First-principles data

| Crystal | Symmetry | observed | Functional | Result |
|---|---|---|---|---|
| LaZn3Ga | I4mm | - | r2SCAN | modulus of rigidity 49.0 GPa; Young's modulus 122 GPa; Poisson ratio (ν) 0.24; calculated density 6.93 g/cc; B 78.5 GPa; A_U 0.37 |
| La6As5Te | C2/m | - | r2SCAN+rVV10 | modulus of rigidity 42.3 GPa; Young's modulus 106 GPa; Poisson ratio (ν) 0.25; calculated density 6.14 g/cc; B 70.4 GPa; A_U 1.0 |
| FeCo3 | C2/m | - | r2SCAN | modulus of rigidity 113 GPa; Young's modulus 285 GPa; Poisson ratio (ν) 0.26; calculated density 8.64 g/cc; B 201 GPa; A_U 0.83 |
| Ca3Be6(B3O10)(BO3)2F | P63/m | - | r2SCAN | modulus of rigidity 90.5 GPa; Young's modulus 227 GPa; Poisson ratio (ν) 0.25; calculated density 3.10 g/cc; B 154 GPa; A_U 0.51 |
| MgZr2N | R-3m | - | r2SCAN | modulus of rigidity 42 GPa; Young's modulus 109 GPa |
| FeB (iron monoboride) | Pnma | Young's modulus = 343 GPa (298 K) | PBEsol | modulus of rigidity 145 GPa; Young's modulus 377 GPa |
| CaGd2O4 | Pnma | - | r2SCAN | modulus of rigidity 56 GPa; Young's modulus 141 GPa |
| HfOs2 | P63/mmc | - | r2SCAN | modulus of rigidity 97.5 GPa; Young's modulus 263 GPa; Poisson ratio (ν) 0.35; calculated density 18.7 g/cc; B 290 GPa; A_U 0.16 |
| V2Be5B4 | Fmmm | - | PBEsol | modulus of rigidity 102 GPa; Young's modulus 257 GPa |
| ordered Sc0.5Ga0.5N | Pmc21 | - | r2SCAN | modulus of rigidity 55 GPa; Young's modulus 148 GPa |
| Hf4GaC2S | P-6m2 | - | r2SCAN | modulus of rigidity 123 GPa; Young's modulus 294 GPa; Poisson ratio (ν) 0.20; calculated density 11.2 g/cc; B 163 GPa; A_U 0.02 |
| cubic perovskite potassium bismuthate | - | - | r2SCAN | modulus of rigidity 80 GPa; Young's modulus 192 GPa |
| La2Au4Ga3Ge | P-4m2 | - | r2SCAN | modulus of rigidity 32.2 GPa; Young's modulus 87.3 GPa; Poisson ratio (ν) 0.36; calculated density 10.7 g/cc; B 101 GPa; A_U 0.49 |
| La5CuPb3 | P63/mcm | - | r2SCAN | modulus of rigidity 23.8 GPa; Young's modulus 61.5 GPa; Poisson ratio (ν) 0.29; calculated density 7.89 g/cc; B 46.5 GPa; A_U 0.32 |
| Y8As3PS3 | R-3m | - | r2SCAN | modulus of rigidity 52.3 GPa; Young's modulus 129 GPa; Poisson ratio (ν) 0.23; calculated density 4.88 g/cc; B 80.4 GPa; A_U 0.49 |
| Sr2AuZnSn2 | P-6m2 | - | r2SCAN | modulus of rigidity 25.1 GPa; Young's modulus 63.6 GPa; Poisson ratio (ν) 0.27; calculated density 6.48 g/cc; B 41.0 GPa; A_U 0.57 |
| Sr5Si2N6 | C2/c | - | r2SCAN | modulus of rigidity 41.7 GPa; Young's modulus 108 GPa; Poisson ratio (ν) 0.30; calculated density 4.45 g/cc; B 87.5 GPa; A_U 0.85 |
| YIn(BO3)2 | R-3 | - | r2SCAN | modulus of rigidity 66.7 GPa; Young's modulus 176 GPa; Poisson ratio (ν) 0.32; calculated density 4.77 g/cc; B 154 GPa; A_U 0.94 |
| AgBi2SnSe5 | Cmc21 | - | r2SCAN+rVV10 | modulus of rigidity 10.4 GPa; Young's modulus 28.4 GPa; Poisson ratio (ν) 0.37; calculated density 7.10 g/cc; B 36.7 GPa; A_U 2.0 |
| PtTe | P42/mmc | - | r2SCAN+rVV10 | modulus of rigidity 15 GPa; Young's modulus 43 GPa |
| CrAlB | Cmcm | - | r2SCAN | modulus of rigidity 160 GPa; Young's modulus 380 GPa |
| Mg6CoO8 | Fm-3m | - | r2SCAN+U | modulus of rigidity 114 GPa; Young's modulus 274 GPa |
| NiV6Te6 | P-62m | - | r2SCAN+rVV10 | modulus of rigidity 44 GPa; Young's modulus 110 GPa |
| Sr2Pt8P | Amm2 | - | r2SCAN | modulus of rigidity 61.6 GPa; Young's modulus 163 GPa; Poisson ratio (ν) 0.33; calculated density 14.3 g/cc; B 155 GPa; A_U 0.15 |
| Cu4Zn5Ga | C2/m | - | r2SCAN | modulus of rigidity 37.6 GPa; Young's modulus 101 GPa; Poisson ratio (ν) 0.35; calculated density 7.88 g/cc; B 111 GPa; A_U 1.4 |
| La4SnSbTe2 | P2/m | - | r2SCAN+rVV10 | modulus of rigidity 31.1 GPa; Young's modulus 78.7 GPa; Poisson ratio (ν) 0.26; calculated density 6.30 g/cc; B 55.8 GPa; A_U 1.9 |
| TlAgTe | Pnma | - | r2SCAN+rVV10 | modulus of rigidity 12 GPa; Young's modulus 32 GPa |
| Y5Sc3S8 | R-3m | - | r2SCAN | modulus of rigidity 50.2 GPa; Young's modulus 129 GPa; Poisson ratio (ν) 0.29; calculated density 4.37 g/cc; B 101 GPa; A_U 2.3 |
| FeNi2Rh5 | I4/mmm | - | r2SCAN | modulus of rigidity 114 GPa; Young's modulus 294 GPa; Poisson ratio (ν) 0.29; calculated density 11.1 g/cc; B 237 GPa; A_U 0.67 |
| LiTaO2 | P63/mmc | - | r2SCAN+U | modulus of rigidity 118 GPa; Young's modulus 290 GPa |
| Sr4SnN4 | P-1 | - | r2SCAN+rVV10 | modulus of rigidity 34 GPa; Young's modulus 88 GPa |
| Sc12Cu6In | Im-3 | - | r2SCAN | modulus of rigidity 37.2 GPa; Young's modulus 96.0 GPa; Poisson ratio (ν) 0.29; calculated density 4.49 g/cc; B 76.7 GPa; A_U 0.02 |